Crystal, Space group, Theory, Heat of formation [eV/atom]
K2AuAgS2, C2/m, r²SCAN, -0.81
ScCuAuAl, F-43m, r²SCAN, -0.58
Ta2VMo3, P4/mmm, GGA-PBEsol, -0.15
NiAgAs, F-43m, GGA-PBEsol, 0.06
lithium cyanamide (Li2CN2), I4/mmm, r²SCAN, -0.77
filled skutterudite PrOs4As12, -, r²SCAN, -0.41
SnN2O6, P21, r2SCAN+rVV10, -0.74
Cd2Pb2P3Sb, C2, GGA-PBEsol, 0.13